Task: estimate the r2SCAN+U+rVV10 result for the (001) facet of α-VO(SO₄) (terminated by O over 4 O).
Answer: E_surf 0.3 J/m2